DFT results

PBEsol, harmonic, at constant volume gives trigonal VBO4 [P3_121, trigonal] (element: V) a constant-volume heat capacity at 298 K (PBEsol, harmonic approximation) of 91.8 J/(mol K). PBEsol, harmonic, at constant volume predicts that rhombohedral CaSm2Ni2 intermetallic [R-3m, rhombohedral] (element: Ca) has a constant-volume heat capacity at 298 K (PBEsol, harmonic approximation) of 120.0 J/(mol K). PBEsol, harmonic, at constant volume predicts that hexagonal scandium indium selenide Sc2InSe [P6_3/mmc, hexagonal] has a constant-volume heat capacity at 298 K (PBEsol, harmonic approximation) of 94.0 J/(mol K). PBEsol, harmonic, at constant volume gives hexagonal CeNiTl intermetallic [P-62m, hexagonal] (element: Ni) a constant-volume heat capacity at 298 K (PBEsol, harmonic approximation) of 72.9 J/(mol K). PBEsol, harmonic, at constant volume gives cubic perovskite KZnF3 (element: F) a constant-volume heat capacity at 298 K (PBEsol, harmonic approximation) of 113.0 J/(mol K).